Calculated properties

Calculations on Zn3Sb2P4 in Pna21, No. 33 with r2SCAN+rVV10 yield a density ρ of 4.58 g/cc, a decomposition energy (negative if stable) of 86 meV per atom and an atomisation energy per atom of 2.90 eV/atom.
Calculations on ZrCu2Al5 in I4/mmm, No. 139 with r2SCAN yield a Bader volume averaged over Zr sites of 16.6 Å^3, a Bader volume averaged over Cu sites of 19.0 Å^3 and a Bader volume averaged over Al sites of 13.1 Å^3.
Calculations on C13H22O4 in P-1, No. 2 with r2SCAN+rVV10 yield an E_above_hull of 135 meV per atom, an atomisation energy per atom of 4.49 eV/atom and a density ρ of 1.30 g/cc.
With r2SCAN+rVV10, we obtain for AlTe in P63/mmc, No. 194 (remark: without LO-TO splitting) a top zone-centre optical mode of 438 cm^-1.
With DD-RSH-CAM, we obtain for Si on B's site in AgBO2 in Cc a transition level ε(+/0) measured from the VBM of 1.99 eV, a transition level ε(+/0) measured down from the CBM of 2.57 eV, a transition level ε(0/−) measured from the VBM of 2.32 eV and a transition level ε(0/−) measured down from the CBM of 2.25 eV.
Calculations on C8H16MnN8O6 in P21/c, No. 14 with r2SCAN+rVV10 yield a m_e* of 6.20 mₑ.
With BEEF-vdW, we obtain for Ge3SiC6 in R3m an E_f of 0.81 eV/atom.
Calculations on CaNbSbO6 in Cm, No. 8 with r2SCAN yield a mean bond length at the Nb site for 6-fold coordination of 2.017 angstrom and a mean bond length at the Sb site for 6-fold coordination of 2.002 angstrom.
With r2SCAN shifted to the HSE06 gap, we obtain for HgAl4O7 in C2/c, No. 15 a refractive index extrapolated to infinite wavelength of 1.71, a clamped-ion dielectric permittivity ε(∞) of 2.93, a n at 589 nm of 1.74, a birefringence Δn at long wavelengths of 0.049, an optical anisotropy Δn (589 nm) of 0.053 and a constringence of 39.
Calculations on the point defect Vac(Ta) in Sr3Ta6Si4O26 in P-62m, No. 189 with DD-RSH-CAM (remark: further charges may be stable) yield a transition level ε(−/5−) measured from the VBM of 3.49 eV and a transition level ε(−/5−) measured down from the CBM of 2.88 eV.
With PET-OMAD-S (machine-learned potential), we obtain for TaRh in Pmma, No. 51 (remark: without LO-TO splitting) a top zone-centre optical mode of 202 cm^-1.
With PET-OMAD-S+D3(BJ) (machine-learned potential), we obtain for LiCd2InSe4 in I-42m a G_Hill of 13.42 GPa, an isotropic Young's modulus in the Voigt–Reuss–Hill (VRH) scheme of 36.58 GPa, an elastic tensor component C11 of 54.01 GPa, an elastic tensor component C12 of 38.61 GPa, an elastic tensor component C13 of 39.90 GPa and an elastic tensor component C33 of 56.52 GPa.
With HSE06, we obtain for C4H7K3O12P2 in P-1, No. 2 a calculated E_gap of 6.87 eV.
With r2SCAN, we obtain for α-YSF in P4/nmm (at 300 K) an intragrain lattice thermal conductivity along a for a grain size of 100 nm of 4.6 W m⁻¹ K⁻¹, a κ_L ∥ b (within one 100 nm grain) of 4.6 W m⁻¹ K⁻¹ and an intragrain lattice thermal conductivity along c for a grain size of 100 nm of 3.5 W m⁻¹ K⁻¹.
When Ti2O3 (R-3c) is measured, the band gap is 0.2 eV (corundum, approximate, semiconducting phase below 390 K). With r2SCAN+rVV10, we obtain for alpha-Ti2O3 a calculated E_gap of 0.00 eV.
With BLYP, we obtain for EuIrGe3 in I4mm an elastic tensor component C33 of 123 GPa, an elastic tensor component C44 of 25.8 GPa and an elastic tensor component C66 of 31.5 GPa.